Computed values

CaScAlSiO6 (P21/c) was studied in r2SCAN, where its phonon free energy F_ph(50 K) equals 83 meV per atom, its phonon free energy F_ph(100 K) equals 83 meV per atom, its phonon free energy F_ph(200 K) equals 76 meV per atom, its phonon free energy F_ph(298 K) equals 64 meV per atom, its phonon free energy F_ph(600 K) equals -7 meV per atom and its phonon free energy F_ph(1000 K) equals -154 meV per atom.
CaMg2BiAs (P3m1) was studied in r2SCAN+rVV10, where its phonon free energy F_ph(50 K) equals 30 meV per atom, its phonon free energy F_ph(100 K) equals 25 meV per atom, its phonon free energy F_ph(200 K) equals 5 meV per atom, its phonon free energy F_ph(298 K) equals -26 meV per atom, its phonon free energy F_ph(600 K) equals -165 meV per atom and its phonon free energy F_ph(1000 K) equals -408 meV per atom.
Within r2SCAN, CuSnSbS4 (Imma) is found to have a phonon free energy F_ph(50 K) of 31 meV per atom, a phonon free energy F_ph(100 K) of 27 meV per atom, a phonon free energy F_ph(200 K) of 7 meV per atom, a phonon free energy F_ph(298 K) of -23 meV per atom, a phonon free energy F_ph(600 K) of -159 meV per atom and a phonon free energy F_ph(1000 K) of -399 meV per atom.
Sr2CaS3 (Immm) was studied in r2SCAN+rVV10, where its phonon free energy F_ph(50 K) equals 32 meV per atom, its phonon free energy F_ph(100 K) equals 29 meV per atom, its phonon free energy F_ph(200 K) equals 12 meV per atom, its phonon free energy F_ph(298 K) equals -16 meV per atom, its phonon free energy F_ph(600 K) equals -144 meV per atom and its phonon free energy F_ph(1000 K) equals -374 meV per atom.